Simulation summary

1. cubic trisodium bismuthide, negative charge carriers (e⁻): r2SCAN + spin-orbit coupling (remark: The undoped crystal's own electrons and holes change the coefficient by 10 μV/K or more up to 10¹⁸ per cm³ at 300 K, up to 10¹⁸ at 600 K and up to 10¹⁹ at 900 K, and the second set's often at heavier doping and lower temperature too. Those values hang on the gap, and on giving electrons and holes the same relaxation time. r2SCAN can close a real gap. HSE06 gives these bands no gap) Seebeck coefficient at 300 K and a carrier concentration of 1e+18 cm⁻³ -78 μV K⁻¹, Seebeck coefficient at 300 K and a carrier concentration of 1e+19 cm⁻³ -46 μV K⁻¹
2. CdPtSn2O6 (space group Cmmm, no. 65), uniaxially strained by -0.75% along [001]: MACE-MPA-0 (machine-learned potential) (remark: without LO-TO splitting) ω_max(Γ) 628 cm⁻¹
3. Y2FePt3Ge4 (space group P-4m2, no. 115): DFT (r2SCAN) Fermi-level DOS projected onto Y 4d orbitals (per eV per Y atom) 0.52, Fermi-level DOS projected onto Fe 3d orbitals (per eV per Fe atom) 1.14, Fermi-level DOS projected onto Pt 5d orbitals (per eV per Pt atom) 0.22, Fermi-level DOS projected onto Ge 4s orbitals (per eV per Ge atom) 0.045, Fermi-level DOS projected onto Ge 4p orbitals (per eV per Ge atom) 0.27
4. amorphous Al3O3N, Au on Al's site: hybrid DFT (HSE06) (remark: this method missed its lab check in oxides; a learned potential made the glass) standard deviation of the vertical 0 → -1 trap level above the valence band edge, taken over sites 0.58 eV, standard deviation of the vertical -1 → 0 trap level above the valence band edge, taken over sites 0.42 eV, standard deviation of the vertical -1 → -2 trap level above the valence band edge, taken over sites 0.65 eV, standard deviation of the vertical -2 → -1 trap level above the valence band edge, taken over sites 0.35 eV
5. Bi2CdZrO6 (space group R3, no. 146): DFT (r2SCAN) effective mass of holes in the a–b plane 2.0 m₀, hole mass parallel to the c-axis 16 m₀
6. RhNb3(PO4)6 (space group R3, no. 146): DFT (r2SCAN) pressure coefficient of the band gap dE_g/dP -6.6 meV/GPa, theoretical band gap volume deformation potential 0.40 eV, theoretical direct band gap deformation potential ∂Eg,dir/∂ln V 0.31 eV, hydrostatic bulk modulus 61.4 GPa
7. GaHf3N2 (space group P63/mmc, no. 194): DFT (r2SCAN) intraband plasma frequency 3.12 eV, square root of the mean-square Fermi velocity 3.76 ×10⁵ m/s, figure of merit ρ0λ 20.2 ×10⁻¹⁶ Ω m², minimum unscreened plasma frequency 2.78 eV, highest plasma frequency ωp in any direction 3.28 eV, resistivity–mean free path product along the best axis 17.9 ×10⁻¹⁶ Ω m²
8. RhCu14Zn (space group Amm2, no. 38): DFT (r2SCAN) ρ × λ (worst axis) 15.6 ×10⁻¹⁶ Ω m²
9. cubic barium titanium oxide: hybrid DFT (HSE06) theoretical Eg 3.25 eV [expt.: band gap = 3.41 eV (thermal gap from high-temperature equilibrium conductivity (above 600 C), conductivity minimum vs PO2)]
10. Y2AgNiO5 (space group P3, no. 143): r2SCAN+U V/N 13.4 Å^3/atom
11. Y5Si3H (space group P63/mcm, no. 193): DFT (r2SCAN) modulus of rigidity 61.0 GPa, Young's modulus E 146 GPa, Poisson ratio (ν) 0.20, crystal density 4.52 g cm⁻³, hydrostatic bulk modulus 79.7 GPa, universal anisotropic index 0.07
12. In2Ga3P4Sb (space group Cm, no. 8), uniaxially strained by +1.2% along [010]: DFT-PBEsol V/N 23.7 Å^3/atom
13. Li2SnSiS4 (space group Cm, no. 8): DFT (r2SCAN) V/N 21.0 Å^3/atom
14. Ba2Sn2S5 (space group C2/m, no. 12): r2SCAN+rVV10 avg. Bader vol. (Ba) 28.2 Å³, avg. Bader vol. (Sn) 20.4 Å³, avg. Bader vol. (S) 31.3 Å³
15. pilsenite (Bi4Te3) (space group R-3m, no. 166), start: HSE06: G0W0 from HSE06 with spin-orbit coupling G0W0 class margin 0.10 eV
16. Ti3O3N2 (space group Cm, no. 8): DFT (r2SCAN) hole effective mass along the b axis 1.2 m₀, effective mass of holes at 4° to the c-axis 1.3 m₀, valence-band hole effective mass at an angle of 4° to the reciprocal axis a* 3.3 m₀
17. RuCo2Ni3Al6 (space group P2/m), (100) surface, 12.1 Å film: DFT (r2SCAN) (remark: doubtful) γ_surf 2.14 J/m²
18. SrCm2F8 (space group C2/m, no. 12): DFT (r2SCAN) shortest Cm–F bond length 2.33 angstrom, nearest-neighbour Sr–F distance 2.52 angstrom
19. TiO2-GeO2-HfO2-La2O3 glass (32.1 mol% GeO2, 26.9 mol% HfO2 and 3.6 mol% La2O3, balance TiO2): r2SCAN+rVV10 (remark: a learned potential made the glass) mass per unit volume 5.608 g cm⁻³, elastic modulus 101.268 GPa, mean cation coordination number 5.473, average bond length 2.001 angstrom, formation energy per atom (E_form) -2.960 eV/atom
20. La5Sn2Ge2 (space group Cmce, no. 64): DFT (r2SCAN) EFG Vzz (Sn) 9.84 ×10²¹ V/m², quadrupole asymmetry parameter for tin 0.36, EFG Vzz (Ge) 11.9 ×10²¹ V/m², quadrupole asymmetry parameter for germanium 0.08, size of the Ge NMR quadrupolar coupling CQ 56.3 MHz, highest nuclear quadrupole resonance frequency of germanium 9.37 MHz
21. BaSrSn2F12 (space group R-3m, no. 166): hybrid DFT (HSE06) theoretical Eg 7.38 eV
22. Sm2O2Te (space group I4/mmm), at 300 K: DFT (r2SCAN) frequency below which phonons contribute 50% of κL 76 cm⁻¹, frequency below which phonons contribute 90% of κL 399 cm⁻¹
23. PbTi2O6 (space group C2/m), N on O's site, site 4i at 0.35 0 0.89: r2SCAN with HSE06 band edges transition level ε(+3/+2) measured from the VBM 1.14 eV, transition level ε(+3/+2) measured down from the CBM 1.08 eV
24. Ca2Co2Rh2IrB4 (space group Fmmm, no. 69): DFT (r2SCAN) modulus of rigidity 84.6 GPa, Young's modulus E 220 GPa, Poisson ratio (ν) 0.30, crystal density 7.48 g cm⁻³, hydrostatic bulk modulus 182 GPa, universal anisotropic index 0.25